Calculations on CrNiGe [#194] with mBEEF (remark: not the ground state; doubtful) yield a volume per atom of 13 Å^3/atom.

Calculations on Tm₂C₂Te [#12] with r2SCAN+rVV10 yield a volume per atom of 19 Å^3/atom.